PBEsol0 gives rock-salt SrSe (at 2 GPa) a calculated smallest direct gap of 4.617 eV. In experiments on SrSe (NaCl type, Fm-3m) at ambient pressure, the smallest direct gap is 4.47 eV (single crystal, 2 K, direct gap at X point).

PBEsol gives the (110) surface of zinc-blende InP in F-43m (12.5 Å film) a mean distance to the nearest neighbour of 2.523 Å, a distance between the film's outermost nuclei of 10.87 Å and a shortest distance between two atoms of 2.508 Å.

HSE06 gives β-Pb3V2O8 a calculated least direct gap of 4.16 eV and a calculated band gap with spin-orbit coupling of 3.97 eV.

PBE gives Er4Rh7In6 in #229 a density of 10.27 g/cm³ and a states at Fermi level of 0.63 per eV per atom.